{"compound": "C12H12CuN2O7S", "space_group": "P-1", "method": "r²SCAN+rVV10", "size of the S NMR quadrupolar coupling CQ [MHz]": 2.49, "highest pure quadrupole resonance frequency of sulfur [MHz]": 1.37}
{"compound": "InTaSe2", "space_group": "P-6m2", "method": "r2SCAN meta-GGA", "size of the Ta NMR quadrupolar coupling CQ [MHz]": 761, "highest pure quadrupole resonance frequency of tantalum [MHz]": 163, "principal component of the electric field gradient at the selenium site [×10²¹ V/m²]": 0.68, "selenium electric field gradient (EFG) asymmetry parameter": 0.00}
{"compound": "Mg30ZnTiO32", "space_group": "P4/mmm", "method": "r²SCAN+U", "size of the Ti NMR quadrupolar coupling CQ [MHz]": 34.5, "highest pure quadrupole resonance frequency of titanium [MHz]": 7.39}
{"compound": "Ge2PdPt", "space_group": "P-3m1, no. 164", "method": "r2SCAN meta-GGA", "size of the Ge NMR quadrupolar coupling CQ [MHz]": 16.8, "highest pure quadrupole resonance frequency of germanium [MHz]": 2.80}
{"compound": "Mn2GaCrO6", "space_group": "P1", "method": "r²SCAN+U", "size of the Cr NMR quadrupolar coupling CQ [MHz]": 3.77, "highest pure quadrupole resonance frequency of chromium [MHz]": 2.16}
{"compound": "Ca2Ge2RhRu", "space_group": "P-4m2, no. 115", "method": "r2SCAN meta-GGA", "size of the Ru NMR quadrupolar coupling CQ [MHz]": 37.0, "highest pure quadrupole resonance frequency of ruthenium [MHz]": 11.1, "principal component of the electric field gradient at the rhodium site [×10²¹ V/m²]": 4.94, "rhodium electric field gradient (EFG) asymmetry parameter": 0.00, "principal component of the electric field gradient at the germanium site [×10²¹ V/m²]": 2.05, "germanium electric field gradient (EFG) asymmetry parameter": 0.04}
{"compound": "EuZn2", "space_group": "Imma", "method": "r2SCAN meta-GGA", "size of the Zn NMR quadrupolar coupling CQ [MHz]": 6.86, "highest pure quadrupole resonance frequency of zinc [MHz]": 1.98}
{"compound": "Ce3N2O", "space_group": "Immm, no. 71", "method": "r2SCAN meta-GGA", "size of the N NMR quadrupolar coupling CQ [MHz]": 0.052, "highest pure quadrupole resonance frequency of nitrogen [MHz]": 0.049}
{"compound": "CuGe4La2Mn3", "space_group": "P-4m2, no. 115", "method": "r2SCAN meta-GGA", "size of the Cu NMR quadrupolar coupling CQ [MHz]": 0.875, "highest pure quadrupole resonance frequency of copper [MHz]": 0.483}
{"compound": "BeCs2P2Se6", "space_group": "C2/c, no. 15", "method": "r²SCAN+rVV10", "size of the Be NMR quadrupolar coupling CQ [MHz]": 0.164, "highest pure quadrupole resonance frequency of beryllium [MHz]": 0.083, "principal component of the electric field gradient at the phosphorus site [×10²¹ V/m²]": 1.33, "phosphorus electric field gradient (EFG) asymmetry parameter": 0.94}
{"compound": "I5MnRbSr", "space_group": "C2/c, no. 15", "method": "r²SCAN+U+rVV10", "size of the Sr NMR quadrupolar coupling CQ [MHz]": 35.7, "highest pure quadrupole resonance frequency of strontium [MHz]": 5.93, "principal component of the electric field gradient at the manganese site [×10²¹ V/m²]": -1.26, "manganese electric field gradient (EFG) asymmetry parameter": 0.37, "size of the Mn NMR quadrupolar coupling CQ [MHz]": 10.1, "highest pure quadrupole resonance frequency of manganese [MHz]": 2.95}
{"compound": "MgO6TiW", "space_group": "P-31c, no. 163", "method": "r2SCAN meta-GGA", "size of the Ti NMR quadrupolar coupling CQ [MHz]": 6.41, "highest pure quadrupole resonance frequency of titanium [MHz]": 1.37, "principal component of the electric field gradient at the tungsten site [×10²¹ V/m²]": 10.3, "tungsten electric field gradient (EFG) asymmetry parameter": 0.00, "principal component of the electric field gradient at the oxygen site [×10²¹ V/m²]": 1.77, "oxygen electric field gradient (EFG) asymmetry parameter": 0.84}
{"compound": "AlIr5Mg2Si2", "space_group": "P4/mbm, no. 127", "method": "r2SCAN meta-GGA", "size of the Al NMR quadrupolar coupling CQ [MHz]": 2.57, "highest pure quadrupole resonance frequency of aluminum [MHz]": 0.770, "principal component of the electric field gradient at the silicon site [×10²¹ V/m²]": -1.87}
{"compound": "As2NbRuSr", "space_group": "I-4m2, no. 119", "method": "r2SCAN meta-GGA", "size of the Nb NMR quadrupolar coupling CQ [MHz]": 64.1, "highest pure quadrupole resonance frequency of niobium [MHz]": 10.7, "principal component of the electric field gradient at the ruthenium site [×10²¹ V/m²]": 8.80, "ruthenium electric field gradient (EFG) asymmetry parameter": 0.00, "size of the Ru NMR quadrupolar coupling CQ [MHz]": 97.9, "highest pure quadrupole resonance frequency of ruthenium [MHz]": 29.4}
{"compound": "Ba3O6RbSb", "space_group": "R-3c, no. 167", "method": "r2SCAN meta-GGA", "size of the Ba NMR quadrupolar coupling CQ [MHz]": 113, "highest pure quadrupole resonance frequency of barium [MHz]": 56.4, "principal component of the electric field gradient at the antimony site [×10²¹ V/m²]": 0.57, "antimony electric field gradient (EFG) asymmetry parameter": 0.00, "size of the Sb NMR quadrupolar coupling CQ [MHz]": 7.52, "highest pure quadrupole resonance frequency of antimony [MHz]": 2.25}
{"compound": "GaI3La3", "space_group": "I4132, no. 214", "method": "r²SCAN+rVV10", "size of the Ga NMR quadrupolar coupling CQ [MHz]": 1.24, "highest pure quadrupole resonance frequency of gallium [MHz]": 0.618, "principal component of the electric field gradient at the iodine site [×10²¹ V/m²]": 7.37, "iodine electric field gradient (EFG) asymmetry parameter": 0.02, "size of the I NMR quadrupolar coupling CQ [MHz]": 123, "highest pure quadrupole resonance frequency of iodine [MHz]": 36.8}
{"compound": "MgNb4O12V", "space_group": "P1, no. 1", "method": "r²SCAN+U", "size of the V NMR quadrupolar coupling CQ [MHz]": 1.30, "highest pure quadrupole resonance frequency of vanadium [MHz]": 0.278}
{"compound": "Ni2Sc2Zn", "space_group": "C2/c, no. 15", "method": "r2SCAN meta-GGA", "size of the Ni NMR quadrupolar coupling CQ [MHz]": 18.5, "highest pure quadrupole resonance frequency of nickel [MHz]": 9.43, "principal component of the electric field gradient at the zinc site [×10²¹ V/m²]": -4.89, "zinc electric field gradient (EFG) asymmetry parameter": 0.26, "size of the Zn NMR quadrupolar coupling CQ [MHz]": 14.4, "highest pure quadrupole resonance frequency of zinc [MHz]": 4.27}
{"compound": "Al6BaSr2", "space_group": "P6/mmm, no. 191", "method": "r2SCAN meta-GGA", "size of the Sr NMR quadrupolar coupling CQ [MHz]": 7.43, "highest pure quadrupole resonance frequency of strontium [MHz]": 1.24, "principal component of the electric field gradient at the aluminum site [×10²¹ V/m²]": 2.06, "aluminum electric field gradient (EFG) asymmetry parameter": 0.35, "size of the Al NMR quadrupolar coupling CQ [MHz]": 7.30, "highest pure quadrupole resonance frequency of aluminum [MHz]": 2.14}
{"compound": "In2NNi6", "space_group": "P4/mmm, no. 123", "method": "r2SCAN meta-GGA", "size of the N NMR quadrupolar coupling CQ [MHz]": 0.701, "highest pure quadrupole resonance frequency of nitrogen [MHz]": 0.526}
{"compound": "AuIn3Pd2Sc3", "space_group": "P-62m, no. 189", "method": "r2SCAN meta-GGA", "size of the Pd NMR quadrupolar coupling CQ [MHz]": 240, "highest pure quadrupole resonance frequency of palladium [MHz]": 72.0, "principal component of the electric field gradient at the indium site [×10²¹ V/m²]": 12.7, "indium electric field gradient (EFG) asymmetry parameter": 0.86, "size of the In NMR quadrupolar coupling CQ [MHz]": 237, "highest pure quadrupole resonance frequency of indium [MHz]": 37.1}
{"compound": "Nb2Ni3Pt3", "space_group": "R32, no. 155", "method": "r2SCAN meta-GGA", "size of the Ni NMR quadrupolar coupling CQ [MHz]": 17.4, "highest pure quadrupole resonance frequency of nickel [MHz]": 9.39}
{"compound": "Ba2Ga6Ir", "space_group": "P-3m1, no. 164", "method": "r2SCAN meta-GGA", "size of the Ga NMR quadrupolar coupling CQ [MHz]": 43.9, "highest pure quadrupole resonance frequency of gallium [MHz]": 22.0}
{"compound": "BeCaF5K", "space_group": "C2/c, no. 15", "method": "r2SCAN meta-GGA", "size of the Ca NMR quadrupolar coupling CQ [MHz]": 5.17, "highest pure quadrupole resonance frequency of calcium [MHz]": 1.07, "principal component of the electric field gradient at the beryllium site [×10²¹ V/m²]": 0.033, "beryllium electric field gradient (EFG) asymmetry parameter": 0.59, "size of the Be NMR quadrupolar coupling CQ [MHz]": 0.043, "highest pure quadrupole resonance frequency of beryllium [MHz]": 0.023}